At the phonons at Γ and the response to a field (r2SCAN) level, Ga₄S₉Sb₂ [P-3c1] shows a static permittivity entered in the AMSET transport calculation of 47.0 and an effective polar-mode energy Epo of 31 meV.

At the r²SCAN level, Ag₂AuBaPt₂ [Cccm] shows a calculated density of 12.38 g/cc, an average nearest-neighbor distance ⟨dNN⟩ of 2.852 Å, a lattice parameter a of 5.714 Å, a unit-cell parameter b of 9.899 Å, a cell parameter along the c axis of 8.919 Å and a mean separation ⟨d⟩ between silver and its 8 closest neighbors of 2.818 Å.

At the r2SCAN with HSE06 band edges level, Ca replacing Cs (Ca_Cs) in CsOH·2H₂O [Pca2₁] (site 4a at 0.15 0.4 0.39) (remark: further charges may be stable) shows a ZPL (h⁺ capture at q = 0) of 4.92 eV, a reorganisation energy λ for hole capture by a centre of charge 0 of 4.20 eV, a ⟨ħω⟩ (h⁺ capture, initial q = 0) of 136 meV and a classical hole capture barrier (q = 0) of 0.03 eV.

According to r²SCAN, Cu₂GaMg [P6₃/mmc] has a Cu 3d partial density of states at the Fermi level per eV per Cu atom of 0.075, a Ga 4s partial density of states at the Fermi level per eV per Ga atom of 0.051 and a Ga 4p partial density of states at the Fermi level per eV per Ga atom of 0.47.

At the r²SCAN level, BaCu₄Ga₄ [I4/m] shows an avg. Bader vol. (Ba) of 27.9 Å3, an avg. Bader vol. (Cu) of 17.1 Å3 and an avg. Bader vol. (Ga) of 16.7 Å3.

At the r²SCAN level, stannite CuGaS₄Zn₂ (remark: signs depend on the cell's orientation) shows an ionic Pockels tensor component r63^ion of 0.75 pm/V and an ionic Pockels tensor component r41^ion of 0.63 pm/V.

At the r²SCAN level, AlAsC₂V₄ [P-6m2] shows a Vzz(Al) of -3.75 ×10²¹ V/m², an electric field gradient asymmetry η at the aluminum nucleus of 0.00, an Al quadrupolar coupling constant CQ (absolute value) of 13.3 MHz, a highest zero-field quadrupole resonance frequency of the Al nuclei of 3.98 MHz, a Vzz(C) of 0.16 ×10²¹ V/m² and an electric field gradient asymmetry η at the carbon nucleus of 0.00.

At the r2SCAN + SOC level, P₃RhSi₃ [P2₁] shows a thermoelectric power of the undoped crystal at 900 K with density-of-states scattering of -46 μV/K.